{"formula": "SnSe2 (tin diselenide)", "sg": "I4/mcm, no. 140", "xc": "optB88-vdW", "lowest optical phonon at the zone centre (negative if imaginary) [cm⁻¹]": -47.49}
{"formula": "Cd2PbTe3", "sg": "Pmn21, no. 31", "xc": "r2SCAN+rVV10", "computed smallest direct gap [eV]": 1.662}
{"formula": "CuPd2Pt2", "sg": "R-3m, no. 166", "xc": "r²SCAN", "volume [Å³/atom]": 14.6}
{"formula": "Al7P3As2Sb2", "sg": "R3m", "xc": "GGA-PBEsol", "lowest optical phonon at the zone centre (negative if imaginary) [cm⁻¹]": 35.76, "mean lattice thermal conductivity at 300 K [W/(m K)]": 19.38, "lattice thermal conductivity across the c axis at 300 K [W/(m K)]": 23.60, "mean lattice thermal conductivity at 300 K with a single isotope of each element [W/(m K)]": 19.48}
{"formula": "Hg5S2SeTe2", "sg": "C2/m, no. 12", "xc": "PET-OMat-S (machine-learned potential)", "remark": "without LO-TO splitting", "top optical phonon [cm-1]": 193}
{"formula": "Cs2NaInP2", "sg": "Ibam", "xc": "r2SCAN+rVV10 shifted to the HSE06 gap", "computed onset above band gap [eV]": 0.25, "onset of direct absorption at 10 per μm [eV]": 2.68, "direct absorption at 589 nm [per μm]": 0.00, "efficiency of an ideal solar cell 0.5 μm thick by direct absorption [%]": 15.6}
{"formula": "CaCu2Sn", "sg": "R-3m, no. 166", "xc": "GGA-PBEsol", "volume [Å³/atom]": 20.1}
{"formula": "Al2VZn", "sg": "I-4m2, no. 119", "xc": "r²SCAN", "volume [Å³/atom]": 14.3}
{"formula": "Y3BiOF10", "sg": "Pm", "xc": "r²SCAN", "volume [Å³/atom]": 13.0}
{"formula": "CuF6Ir", "sg": "P-1, no. 2", "xc": "r2SCAN+U", "computed band gap [eV]": 0.51}
{"formula": "BiLuO3", "sg": "Pnma, no. 62", "case": "Bi_i center", "xc": "DD-RSH-CAM", "transition level above valence band (+1/-1) [eV]": 2.77, "transition level below conduction band (+1/-1) [eV]": 1.72, "transition level above valence band (-1/-3) [eV]": 3.00, "transition level below conduction band (-1/-3) [eV]": 1.50}
{"formula": "Br6LiSnTl", "sg": "P-31c, no. 163", "xc": "r2SCAN+rVV10", "electrons per atom (filled shells, Br 4p)": 5.4, "band centre from the valence band top (filled shells, Br 4p) [eV]": -1.84}